DFT results

Q: What does r2SCAN+U+rVV10 give for CoFeBr6 [C2/m]?
A: The energy above hull is 133 meV/atom and the density is 4.42 g/cm³.

Q: What does r2SCAN+rVV10 give for C16H16FNO3 [P21]?
A: The energy above hull is 277 meV/atom, the cohesive energy is 4.92 eV/atom and the density is 1.41 g/cm³.

Q: What does r2SCAN+U give for CeZr2F11 [Ibam]?
A: The energy above hull is 10 meV/atom and the density is 4.05 g/cm³.

Task: estimate the r²SCAN result for SrCuCmS3 [Cmcm].
Answer: energy above hull 0.0 meV/atom, cohesive energy 4.93 eV/atom, density 6.07 g/cm³, net moment 0.00 μB per formula unit and formation energy with spin-orbit coupling -1.868 eV/atom